1. Ag1 Bi1 Br6 Cs1 (C2): r2SCAN+rVV10 E_form -0.89 eV atom⁻¹
2. alpha-BaTi(PO4)2: DFT (r2SCAN) E_form -2.97 eV atom⁻¹
3. Ca1 Pt4 Sn2 Y1 (P-6m2): hybrid DFT (HSE06) (remark: doubtful: it includes the strain energy of another functional's geometry) E_form -1.03 eV atom⁻¹
4. Cu1 Ni2 Pt1 (Cmmm): DFT (r2SCAN) E_form -0.06 eV atom⁻¹
5. Mg3TiRh4 (P4/mmm): DFT (LDA) E_form -0.64 eV atom⁻¹
6. defect chalcopyrite zinc indium telluride: PBE+D3 E_form -0.31 eV atom⁻¹
7. CdHgZn2Te4 (Amm2): DFT (PBEsol) E_form -0.32 eV atom⁻¹
8. Ag2 Be2 S5 Sn1 (P21): r2SCAN+rVV10 E_form -0.63 eV atom⁻¹
9. Fe2 Sc7 Se2 (Imm2): DFT (r2SCAN) E_form -0.68 eV atom⁻¹
10. Ru5 V1 Zr4 (P4/mmm): DFT (r2SCAN) E_form -0.59 eV atom⁻¹
11. Al3 Ni4 Zn1 (P4/mmm): AM05 (remark: doubtful: it includes the strain energy of another functional's geometry) E_form -0.60 eV atom⁻¹
12. K1 Na1 O4 Ru1 (Pna21): DFT (r2SCAN) E_form -1.48 eV atom⁻¹